Sc5Ga3 in P63/mcm | r2SCAN meta-GGA | V/N 21.0 Å3/atom
Th2C2S in C2/c | r2SCAN meta-GGA | N(E_F) including spin-orbit coupling 0.34 per eV per atom